Compound & Symmetry & Functional & Result \\
\hline
Ga$_2$TiO$_5$ & No. 4 & r2SCAN meta-GGA & electron Frohlich coupling 3.87; electron polaron binding 309 meV; electron polaron mass 6.6 m_e; hole Frohlich coupling 3.55; hole polaron binding 283 meV; hole polaron mass 5.4 m_e \\
CuScS2 & P3m1 & r2SCAN meta-GGA & electron Frohlich coupling 0.900; electron polaron binding 36 meV; electron polaron mass 0.97 m_e; hole Frohlich coupling 0.759; hole polaron binding 30 meV; hole polaron mass 0.77 m_e \\
rubidium tetraphenylborate (C$_{24}$H$_{20}$BRb) & No. 121 & r2SCAN+rVV10 and r2SCAN & electron Frohlich coupling 0.946; electron polaron binding 28 meV; electron polaron mass 2.4 m_e; mean longitudinal polar phonon 30 meV \\
HfNF & No. 14 & r2SCAN meta-GGA & electron Frohlich coupling 2.44; electron polaron binding 166 meV; electron polaron mass 1.8 m_e; mean longitudinal polar phonon 67 meV \\
KCdCl3 & Pnma & r2SCAN+rVV10 and r2SCAN & electron Frohlich coupling 2.94; electron polaron binding 77 meV; electron polaron mass 0.79 m_e; mean longitudinal polar phonon 25 meV \\
Cs$_2$LiPO$_4$ & No. 36 & r2SCAN meta-GGA & electron Frohlich coupling 3.44; electron polaron binding 126 meV; electron polaron mass 0.95 m_e; hole Frohlich coupling 16.4; mean longitudinal polar phonon 35 meV \\
AgHgPS$_4$ & No. 7 & r2SCAN meta-GGA & electron Frohlich coupling 1.18; electron polaron binding 24 meV; electron polaron mass 0.38 m_e; hole Frohlich coupling 2.04; hole polaron binding 42 meV; hole polaron mass 1.3 m_e \\
InPSe2S2 & C2 & r2SCAN+rVV10 and r2SCAN & electron Frohlich coupling 1.43; electron polaron binding 35 meV; electron polaron mass 1.1 m_e; hole Frohlich coupling 1.28; hole polaron binding 31 meV; hole polaron mass 0.88 m_e \\
Sr$_2$MgTeO$_6$ & No. 12 & r2SCAN meta-GGA & electron Frohlich coupling 2.29; electron polaron binding 141 meV; electron polaron mass 0.70 m_e; mean longitudinal polar phonon 59 meV \\
Sr$_3$La$_4$O$_9$ & No. 146 & r2SCAN meta-GGA & electron Frohlich coupling 3.37; electron polaron binding 165 meV; electron polaron mass 1.3 m_e; mean longitudinal polar phonon 47 meV \\
pyrite-type GeN$_2$ & No. 205 & r2SCAN meta-GGA & electron Frohlich coupling 0.773; electron polaron binding 64 meV; electron polaron mass 0.61 m_e; hole Frohlich coupling 0.926; hole polaron binding 77 meV; hole polaron mass 0.71 m_e \\
Y$_3$CuSiSe$_7$ & No. 173 & r2SCAN meta-GGA & electron Frohlich coupling 1.28; electron polaron binding 33 meV; electron polaron mass 0.87 m_e; hole Frohlich coupling 1.52; hole polaron binding 39 meV; hole polaron mass 1.2 m_e \\
KErO$_2$ & No. 166 & r2SCAN meta-GGA & electron Frohlich coupling 2.70; electron polaron binding 176 meV; electron polaron mass 1.2 m_e; hole Frohlich coupling 4.22; hole polaron binding 279 meV; hole polaron mass 6.2 m_e \\
BaCaCdSb2 & Cmc21 & r2SCAN+rVV10 and r2SCAN & electron Frohlich coupling 0.677; electron polaron binding 12 meV; electron polaron mass 0.34 m_e; hole Frohlich coupling 0.579; hole polaron binding 11 meV; hole polaron mass 0.29 m_e \\
NaLaSe$_2$ & No. 166 & r2SCAN+rVV10 and r2SCAN & electron Frohlich coupling 2.00; electron polaron binding 54 meV; electron polaron mass 0.89 m_e; hole Frohlich coupling 3.11; hole polaron binding 86 meV; hole polaron mass 3.2 m_e \\
Y$_2$TeO$_6$ & No. 19 & r2SCAN meta-GGA & electron Frohlich coupling 2.14; electron polaron binding 146 meV; electron polaron mass 0.93 m_e; mean longitudinal polar phonon 67 meV \\